Computed values

TiIr2Ge (space group Fm-3m) was studied in vdW-DF2, where its cell volume V equals 262.5 Å³ and its number of atoms in the cell equals 16.
Ba2Ag5In5 (space group Amm2) was studied in r2SCAN, where its volume of the unit cell equals 628.3 Å³, its number of formula units Z equals 2 and its volume per atom equals 26.18 Å³.
Sb (space group Imma) was studied in r²SCAN+D3(BJ), where its unit-cell volume equals 120.0 Å³ and its number of atoms in the cell equals 4.
Within PBE, ordered Zr0.25Ti0.75Si0.5Ge0.5 (space group Pmmm) is found to have a unit-cell volume (8 atoms) of 130.6 Å³.
Within r2SCAN, LiCuP2O6 (space group C2/c) is found to have a volume of the unit cell (40 atoms) of 438.8 Å³ and a volume per atom of 10.97 Å³.
ZnIn2GeN4 (space group I-42m) was studied in PET-MAD-S 1.6+D3(BJ) (machine-learned potential), where its cell volume equals 212.0 Å³, its number of atoms in the cell equals 16 and its volume per atom equals 13.25 Å³.
Within LDA, Chevrel phase Mo6CaS8 is found to have a unit-cell volume (hexagonal axes) of 784.0 Å³ and a number of atoms in the cell of 45.
Nb6C5N (space group P-31m) was studied in PBE, where its unit cell volume equals 135.0 Å³ and its number of atoms in the cell equals 12.
Within PBEsol, Hg3Mg2Te5 (space group R-3m) is found to have a cell volume V (hexagonal axes) of 807.5 Å³ and a number of formula units Z of 3.
Within r2SCAN, defect chalcopyrite ZnAl2Se4 is found to have a unit cell volume of 338.8 Å³, a number of atoms in the cell of 14 and a volume per atom of 24.20 Å³.
TaWRu6 (space group P4/mmm) was studied in PBEsol, where its volume of the conventional unit cell (Z = 1) equals 113.0 Å³.
zinc-blende HfC (space group F-43m) was studied in SevenNet-l3i5 (machine-learned potential), where its volume of the conventional unit cell equals 128.2 Å³ and its number of atoms in the cell equals 8.
MgHfRuRh (space group F-43m) was studied in BEEF-vdW, where its unit cell volume equals 260.2 Å³ and its number of formula units Z equals 4.
Within GFN1-xTB (tight binding), TaPd7 (space group Fm-3m) is found to have a cell volume (32 atoms) of 485.9 Å³.
Within r2SCAN, RbCaSbBr6 (space group P312) is found to have a volume of the conventional unit cell (9 atoms) of 355.2 Å³.
Within r²SCAN+rVV10, Rb6BrCl5 (space group C2/m) is found to have a unit cell volume of 861.6 Å³, a number of atoms in the cell of 24 and a volume per atom of 35.90 Å³.
Ca2Ni4Sn3Ge (space group P-4m2) was studied in r2SCAN, where its unit cell volume equals 188.4 Å³ and its number of formula units Z equals 1.
Within LDA, AlAg (space group R-3m) is found to have a unit cell volume (hexagonal axes, 6 atoms) of 94.34 Å³ and a volume per atom of 15.72 Å³.
LiAcMgN2 (space group P2/m) was studied in r2SCAN, where its volume of the conventional unit cell equals 149.3 Å³ and its number of atoms in the cell equals 10.
W2Fe21B6 (space group Fm-3m) was studied in r2SCAN, where its cell volume V (116 atoms) equals 1210 Å³ and its volume per atom equals 10.43 Å³.
Within HSE06, calcio-olivine (Ca2SiO4) is found to have a unit cell volume of 385.8 Å³ and a number of formula units Z of 4.
Within r2SCAN, scheelite LuNbO4 (space group I41/a) is found to have a unit cell volume of 286.4 Å³, a number of atoms in the cell of 24 and a volume per atom of 11.93 Å³.
V2CrMo (space group P4/mmm) was studied in r2SCAN, where its unit cell volume (Z = 1) equals 53.10 Å³.
Within r²SCAN+U, Pb(VO)2(PO4)2 (space group P2_1/c) is found to have a unit cell volume of 757.2 Å³ and a number of atoms in the cell of 60.
Pd5Ag4 (space group I4/mmm) was studied in HSE06, where its unit cell volume (Z = 2) equals 288.6 Å³ and its volume per atom equals 16.04 Å³.
Within r2SCAN, AgInTe (space group Pnma) is found to have a volume of the conventional unit cell of 334.1 Å³, a number of atoms in the cell of 12 and a volume per atom of 27.84 Å³.
Within r2SCAN, ordered Al0.5In0.5P0.25As0.25Sb0.5 (space group Cm) is found to have a unit cell volume of 448.3 Å³, a number of atoms in the cell of 16 and a volume per atom of 28.02 Å³.
Within PBEsol, Mo3Mg (space group Pm-3n) is found to have a unit cell volume of 124.0 Å³ and a number of formula units Z of 2.
Cu16ScIn7O32 (space group C2) was studied in r²SCAN+U, where its unit cell volume equals 1150 Å³ and its number of atoms in the cell equals 112.
ordered Ba0.5Sr0.5ZrO3 (space group Fm-3m) was studied in PBE, where its unit cell volume equals 593.3 Å³, its number of atoms in the cell equals 40 and its volume per atom equals 14.83 Å³.
Within r2SCAN, Ca2TiSnO6 (space group P21/c) is found to have a conventional cell volume (20 atoms) of 235.0 Å³.
Within r2SCAN, Ca4Al6O13 (space group I-43m) is found to have a conventional cell volume (Z = 2) of 680.3 Å³.